Calculated properties

crystal, space group, theory, remark, result
Fr2GeP2, Ibam, HSE, -, lattice constant a 7.764 Å; lattice constant b 14.63 Å; lattice constant c 6.423 Å
Na2UGeSe4, P2/m, r2SCAN+rVV10 shifted to the HSE06 gap, -, refractive index at long wavelengths 2.66; electronic permittivity 7.09; refractive index at 589 nm 2.99; birefringence at long wavelengths 0.328; birefringence at 589 nm 0.605; onset of direct absorption at 1 per μm 2.13 eV
ordered ZnSnSb1.5P0.5, C2, r2SCAN+rVV10, -, energy of formation -0.11 eV per atom
Gd2HfO5, Cmcm, r²SCAN, without LO-TO splitting, top optical phonon 700 cm⁻¹